First-principles data

Task: estimate the DFT-r2SCAN result for the Mg-Rh-In compound Mg2RhIn5 (Cmcm).
Answer: plasma frequency 5.04 eV, rms band velocity at the Fermi level 7.76 ×10⁵ m/s, interconnect figure of merit ρλ 16.4 ×10⁻¹⁶ Ω m², ω_p,min 4.04 eV, highest plasma frequency ω_p in any direction 6.43 eV and ρλ product along the best axis 11.0 ×10⁻¹⁶ Ω m²

Task: estimate the DFT-r2SCAN result for the La-Co-Ru-Pd compound La8CoRuPd2 (P2/m).
Answer: plasma frequency 2.23 eV, rms band velocity at the Fermi level 2.45 ×10⁵ m/s, interconnect figure of merit ρλ 26.4 ×10⁻¹⁶ Ω m², ω_p,min 2.05 eV, highest plasma frequency ω_p in any direction 2.44 eV and ρλ product along the best axis 23.4 ×10⁻¹⁶ Ω m²

Q: What does DFT-r2SCAN give for zirconium zinc sulfide (Zr3ZnS) (Cmcm)?
A: The plasma frequency is 3.04 eV, the rms band velocity at the Fermi level is 2.87 ×10⁵ m/s, the interconnect figure of merit ρλ is 16.4 ×10⁻¹⁶ Ω m², the ω_p,min is 2.36 eV, the highest plasma frequency ω_p in any direction is 4.06 eV and the ρλ product along the best axis is 9.65 ×10⁻¹⁶ Ω m².

Task: estimate the DFT-r2SCAN result for VWP4 (Cm).
Answer: plasma frequency 2.70 eV, rms band velocity at the Fermi level 3.56 ×10⁵ m/s, interconnect figure of merit ρλ 26.2 ×10⁻¹⁶ Ω m², ω_p,min 1.92 eV, highest plasma frequency ω_p in any direction 3.67 eV and ρλ product along the best axis 15.9 ×10⁻¹⁶ Ω m²

Task: estimate the DFT-r2SCAN result for the La-Rh-Ga compound La5Rh3Ga2 (I213).
Answer: plasma frequency 1.80 eV, rms band velocity at the Fermi level 1.62 ×10⁵ m/s, interconnect figure of merit ρλ 28.0 ×10⁻¹⁶ Ω m² and transport spin polarization P_t 3 %

Q: What does DFT-r2SCAN give for Mo3Cr3Ge2 (Pmm2)?
A: The plasma frequency is 3.94 eV, the rms band velocity at the Fermi level is 3.80 ×10⁵ m/s, the interconnect figure of merit ρλ is 12.8 ×10⁻¹⁶ Ω m², the ω_p,min is 3.63 eV, the highest plasma frequency ω_p in any direction is 4.32 eV and the ρλ product along the best axis is 11.3 ×10⁻¹⁶ Ω m².

Q: What does DFT-r2SCAN give for the Ca-Al compound Ca4Al (Ibam)?
A: The plasma frequency is 3.36 eV, the rms band velocity at the Fermi level is 4.01 ×10⁵ m/s, the interconnect figure of merit ρλ is 19.4 ×10⁻¹⁶ Ω m², the ω_p,min is 2.47 eV, the highest plasma frequency ω_p in any direction is 4.13 eV and the ρλ product along the best axis is 13.9 ×10⁻¹⁶ Ω m².

Q: What does DFT-r2SCAN give for the Ca-La-Ru compound CaLa3Ru (Cm)?
A: The plasma frequency is 1.72 eV, the rms band velocity at the Fermi level is 2.16 ×10⁵ m/s, the interconnect figure of merit ρλ is 39.7 ×10⁻¹⁶ Ω m², the ω_p,min is 1.50 eV, the highest plasma frequency ω_p in any direction is 1.89 eV and the ρλ product along the best axis is 36.4 ×10⁻¹⁶ Ω m².

Q: What does DFT-r2SCAN give for the Sc-Au-Zn compound ScAuZn (P-6m2)?
A: The plasma frequency is 4.67 eV, the rms band velocity at the Fermi level is 5.65 ×10⁵ m/s, the interconnect figure of merit ρλ is 13.4 ×10⁻¹⁶ Ω m², the ω_p,min is 4.24 eV, the highest plasma frequency ω_p in any direction is 5.43 eV and the ρλ product along the best axis is 9.43 ×10⁻¹⁶ Ω m².

Q: What does r2SCAN+rVV10 give for Ba5GaBr5 (C2/m)?
A: The plasma frequency is 0.84 eV, the rms band velocity at the Fermi level is 2.33 ×10⁵ m/s, the interconnect figure of merit ρλ is 171 ×10⁻¹⁶ Ω m², the ω_p,min is 0.80 eV, the highest plasma frequency ω_p in any direction is 0.88 eV and the ρλ product along the best axis is 160 ×10⁻¹⁶ Ω m².

Q: What does DFT-r2SCAN give for Y6AgAu5 (Cmmm)?
A: The plasma frequency is 4.69 eV, the rms band velocity at the Fermi level is 6.10 ×10⁵ m/s, the interconnect figure of merit ρλ is 14.4 ×10⁻¹⁶ Ω m², the ω_p,min is 4.62 eV, the highest plasma frequency ω_p in any direction is 4.74 eV and the ρλ product along the best axis is 14.1 ×10⁻¹⁶ Ω m².

Q: What does DFT-r2SCAN give for the Y-Ni-Sn compound YNi4Sn (Cmmm)?
A: The plasma frequency is 4.33 eV, the rms band velocity at the Fermi level is 3.66 ×10⁵ m/s, the interconnect figure of merit ρλ is 10.7 ×10⁻¹⁶ Ω m², the ω_p,min is 3.93 eV, the highest plasma frequency ω_p in any direction is 4.91 eV and the ρλ product along the best axis is 9.26 ×10⁻¹⁶ Ω m².

Q: What does DFT-r2SCAN give for ZrInSn2 (P4/mmm)?
A: The plasma frequency is 4.96 eV, the rms band velocity at the Fermi level is 6.55 ×10⁵ m/s, the interconnect figure of merit ρλ is 14.6 ×10⁻¹⁶ Ω m², the ω_p,min is 4.78 eV, the highest plasma frequency ω_p in any direction is 5.30 eV and the ρλ product along the best axis is 14.4 ×10⁻¹⁶ Ω m².

Q: What does DFT-r2SCAN give for the Ba-Mg-Zn-Sn compound Ba2MgZn4Sn3 (P-4m2)?
A: The plasma frequency is 3.39 eV, the rms band velocity at the Fermi level is 6.08 ×10⁵ m/s, the interconnect figure of merit ρλ is 28.2 ×10⁻¹⁶ Ω m², the ω_p,min is 2.04 eV, the highest plasma frequency ω_p in any direction is 3.89 eV and the ρλ product along the best axis is 21.8 ×10⁻¹⁶ Ω m².

Task: estimate the DFT-r2SCAN result for lanthanum rhodium antimonide (La2Rh5Sb2) (P4/mmm).
Answer: plasma frequency 3.18 eV, rms band velocity at the Fermi level 4.52 ×10⁵ m/s, interconnect figure of merit ρλ 24.7 ×10⁻¹⁶ Ω m², ω_p,min 3.15 eV, highest plasma frequency ω_p in any direction 3.23 eV and ρλ product along the best axis 23.8 ×10⁻¹⁶ Ω m²

Task: estimate the DFT-r2SCAN result for KSrF4 (I41/amd).
Answer: plasma frequency 1.56 eV, rms band velocity at the Fermi level 2.77 ×10⁵ m/s, interconnect figure of merit ρλ 60.6 ×10⁻¹⁶ Ω m², ω_p,min 0.16 eV, highest plasma frequency ω_p in any direction 2.69 eV and ρλ product along the best axis 20.5 ×10⁻¹⁶ Ω m²

Task: estimate the r2SCAN+rVV10 result for lanthanum iridium telluride (La6IrTe5) (C2/m).
Answer: plasma frequency 1.39 eV, rms band velocity at the Fermi level 2.05 ×10⁵ m/s, interconnect figure of merit ρλ 57.9 ×10⁻¹⁶ Ω m², ω_p,min 1.30 eV, highest plasma frequency ω_p in any direction 1.45 eV and ρλ product along the best axis 55.3 ×10⁻¹⁶ Ω m²

Q: What does DFT-r2SCAN give for the Sr-Pd-Ga compound SrPd2Ga3 (P6/mmm)?
A: The plasma frequency is 5.69 eV, the rms band velocity at the Fermi level is 6.89 ×10⁵ m/s, the interconnect figure of merit ρλ is 11.5 ×10⁻¹⁶ Ω m², the ω_p,min is 5.44 eV, the highest plasma frequency ω_p in any direction is 5.81 eV and the ρλ product along the best axis is 11.0 ×10⁻¹⁶ Ω m².

Q: What does DFT-r2SCAN give for the Zr-Co-Sn compound Zr6Co2Sn (Immm)?
A: The plasma frequency is 1.99 eV, the rms band velocity at the Fermi level is 1.81 ×10⁵ m/s, the interconnect figure of merit ρλ is 24.6 ×10⁻¹⁶ Ω m², the ω_p,min is 1.87 eV, the highest plasma frequency ω_p in any direction is 2.13 eV and the ρλ product along the best axis is 22.8 ×10⁻¹⁶ Ω m².

Task: estimate the DFT-r2SCAN result for the Sc-Fe-Rh compound Sc2Fe3Rh (P63/mmc).
Answer: plasma frequency 2.74 eV, rms band velocity at the Fermi level 2.84 ×10⁵ m/s, interconnect figure of merit ρλ 20.5 ×10⁻¹⁶ Ω m², ω_p,min 2.62 eV, highest plasma frequency ω_p in any direction 2.96 eV and ρλ product along the best axis 15.9 ×10⁻¹⁶ Ω m²

Q: What does DFT-r2SCAN give for VWRhIr (I-4m2)?
A: The plasma frequency is 6.82 eV, the rms band velocity at the Fermi level is 5.83 ×10⁵ m/s, the interconnect figure of merit ρλ is 6.76 ×10⁻¹⁶ Ω m², the ω_p,min is 5.92 eV, the highest plasma frequency ω_p in any direction is 7.23 eV and the ρλ product along the best axis is 5.79 ×10⁻¹⁶ Ω m².

Task: estimate the DFT-r2SCAN result for hafnium iron silicide (HfFe2Si2) (Pbcm).
Answer: plasma frequency 1.63 eV, rms band velocity at the Fermi level 1.63 ×10⁵ m/s, interconnect figure of merit ρλ 32.2 ×10⁻¹⁶ Ω m², ω_p,min 1.35 eV, highest plasma frequency ω_p in any direction 1.80 eV and ρλ product along the best axis 26.1 ×10⁻¹⁶ Ω m²

Task: estimate the DFT-r2SCAN result for the Ba-Au-Sn compound Ba3Au2Sn7 (Cmmm).
Answer: plasma frequency 3.20 eV, rms band velocity at the Fermi level 5.48 ×10⁵ m/s, interconnect figure of merit ρλ 29.0 ×10⁻¹⁶ Ω m², ω_p,min 2.06 eV, highest plasma frequency ω_p in any direction 3.67 eV and ρλ product along the best axis 23.2 ×10⁻¹⁶ Ω m²

Task: estimate the r2SCAN+rVV10 result for strontium gold antimonide (Sr2Au2Sb) (C2/m).
Answer: plasma frequency 2.29 eV, rms band velocity at the Fermi level 4.05 ×10⁵ m/s, interconnect figure of merit ρλ 41.8 ×10⁻¹⁶ Ω m², ω_p,min 1.24 eV, highest plasma frequency ω_p in any direction 2.97 eV and ρλ product along the best axis 27.5 ×10⁻¹⁶ Ω m²